First-principles data

[EAM (force field)] AlAg (No. 123): unit cell volume (Z = 3) = 100.6 Å³
[r2SCAN] ilmenite NaBiO₃ (No. 148): unit cell volume (hexagonal axes, 30 atoms) = 429.5 Å³, volume per atom = 14.32 Å³
[PBEsol] TiNb₂Si₆ (No. 21): unit cell volume (18 atoms) = 255.6 Å³, volume per atom = 14.20 Å³
[r2SCAN] Nb₈Pt (No. 69): unit cell volume (36 atoms) = 632.7 Å³
[r2SCAN] Cu2As (P-62m): unit cell volume (Z = 3) = 129.4 Å³
[r2SCAN+U+rVV10] Co₂MnO₄ (No. 74): unit cell volume = 279.7 Å³, number of formula units Z = 4
[PET-MAD-S 1.6 (machine-learned potential)] CsCl-type FeSi: unit cell volume (2 atoms) = 20.14 Å³
[r2SCAN] PrSi₂ (No. 141): unit cell volume (12 atoms) = 254.0 Å³, volume per atom = 21.17 Å³